{"formula": "chalcopyrite CuInTe2", "case": "Sb on the In site, 1 in 8", "xc": "DFT (LDA)", "ΔE_sub [eV]": 1.6}
{"formula": "tetragonal La2Pd3CuZn4", "sg": "P-4m2, tetragonal", "xc": "DFT-r2SCAN", "ω_p [eV]": 4.68, "√⟨v_F²⟩ [×10⁵ m/s]": 5.46, "product of electrical resistivity ρ and carrier mean free path λ [×10⁻¹⁶ Ω m²]": 13.1, "smallest principal plasma frequency [eV]": 3.89, "highest plasma frequency ω_p in any direction [eV]": 5.03, "resistivity × MFP along the best axis [×10⁻¹⁶ Ω m²]": 11.2}
{"formula": "α-SrCN2", "sg": "Pnma", "xc": "DFT-r2SCAN", "per-axis rms displacement of Sr atoms from equilibrium at 298 K [Å]": 0.106, "per-axis rms displacement of C atoms from equilibrium at 298 K [Å]": 0.104, "per-axis rms displacement of N atoms from equilibrium at 298 K [Å]": 0.120}
{"formula": "orthorhombic Ba3MgGeN4", "sg": "Pnna, orthorhombic", "case": "at 300 K", "xc": "DFT-r2SCAN", "phonon thermal conductivity [W/m·K]": 2.2, "lattice thermal conductivity without isotope scattering [W/m·K]": 2.3, "κ_lat (grain size 100 nm) [W/m·K]": 1.7, "phonon thermal diffusivity [mm²/s]": 1.2, "volumetric heat capacity at constant volume [MJ/(m³ K)]": 1.87, "C_v-weighted anharmonic phonon linewidth as % of frequency": 2.3}
{"formula": "vertical Mo0.5W0.5S2/HfSeS heterostructure of monolayers", "xc": "r2SCAN+rVV10", "interface binding energy [meV Å⁻²]": 15.79, "d_int [Å]": 3.351, "interlayer dipole step [eV]": -0.021}
{"formula": "orthorhombic Ag2PbGeS4", "sg": "Ama2, orthorhombic", "xc": "r2SCAN shifted to the HSE06 gap", "theoretical excess of the optical onset over the energy gap [eV]": 0.13, "threshold energy for direct absorption of 10 per micrometer [eV]": 3.05, "α_dir(589 nm) [per μm]": 0.00, "maximum theoretical PV efficiency for a 0.5-micrometer-thick absorber (direct absorption only) [%]": 13.3}
{"formula": "triclinic Y3BiO7", "sg": "P-1, triclinic", "case": "Bi-site vacancy, site 1b at 0 0 0.5", "xc": "r2SCAN with HSE06 band edges", "zero-phonon line for hole capture in charge state -2 [eV]": 1.67, "Franck–Condon shift for hole capture at charge -2 [eV]": 0.70, "classical barrier for nonradiative hole capture in charge state -2 [eV]": 0.33, "emission maximum assuming radiative hole capture by a center of charge -2 [eV]": 0.96}
{"formula": "orthorhombic Li2PdP2O7", "sg": "Imma, orthorhombic", "case": "at 300 K", "xc": "DFT-r2SCAN", "median mean free path of heat-carrying phonons [nm]": 38, "median v_g of heat-carrying phonons [km/s]": 2.4, "median τ of heat-carrying phonons [ps]": 13}